MnNi₄ (Immm) / r2SCAN meta-GGA / elastic constant C44 134 GPa / elastic constant C55 67.1 GPa / elastic constant C66 141 GPa